DFT-r2SCAN gives orthorhombic Al2Mo (Cmcm) a mean density of states in a window of roughly ±0.2 eV centred on EF of 0.270 states/eV per atom.

DFT-r2SCAN predicts that rhombohedral In5N2PAs2 (R3m) (biaxially strained by +2.4% in the (0001) plane) has a mean density of states in a window of roughly ±0.2 eV centred on EF of 0.074 states/eV per atom, a strain energy per atom of 10.42 meV atom⁻¹ and a mean biaxial stress (tension positive) of 3.010 GPa.

DFT-PBEsol gives the (110) surface of Cr5Rh (P4/mmm) (8.0 Å film) (remark: doubtful) a mean density of states in a window of roughly ±0.2 eV centred on EF of 1.143 states/eV per atom, a spin polarization ratio near the Fermi energy of 21.38 % and a max. atomic spin moment ms of 1.829 μB.

r2SCAN+SOC gives a (1 0 0)-oriented orthorhombic Ir5Ru surface (Cmmm) (t_film = 5.7 Å) a mean density of states in a window of roughly ±0.2 eV centred on EF of 1.150 states/eV per atom.

v2-sregTM predicts that Co4HfNbSi4 (Cmmm) (+1.6% uniaxial strain along [100]) has a mean density of states in a window of roughly ±0.2 eV centred on EF of 0.468 states/eV per atom.

optB86b-vdW gives hexagonal Ga3Ti4 (P6/mmm) a mean density of states in a window of roughly ±0.2 eV centred on EF of 0.435 states/eV per atom.

DFT (LDA) gives tetragonal InMoHf2 (P4/mmm) a mean density of states in a window of roughly ±0.2 eV centred on EF of 0.561 states/eV per atom and a ⟨vF⟩ of 4.305 10⁵ m/s.

DFT-HSE06 predicts that L11 PdPt has a mean density of states in a window of roughly ±0.2 eV centred on EF of 1.044 states/eV per atom and a ⟨vF⟩ of 5.613 10⁵ m/s.

DFT-HSE06 gives tetragonal Pt4Fe (I4/m) a mean density of states in a window of roughly ±0.2 eV centred on EF of 0.635 states/eV per atom, a spin polarization ratio near the Fermi energy of -51.26 % and a max. atomic spin moment ms of 3.735 μB.

DFT-r2SCAN predicts that TiCoPtGa (I-4m2) has a mean density of states in a window of roughly ±0.2 eV centred on EF of 0.288 states/eV per atom and a ⟨vF⟩ of 2.612 10⁵ m/s.

DFT-HSE06 predicts that hexagonal HfIn2C (P63/mmc) has a mean density of states in a window of roughly ±0.2 eV centred on EF of 0.664 states/eV per atom.

r2SCAN+SOC gives tetragonal CuIr2 (I4/mmm) a mean density of states in a window of roughly ±0.2 eV centred on EF of 0.944 states/eV per atom and a ⟨vF⟩ of 3.495 10⁵ m/s.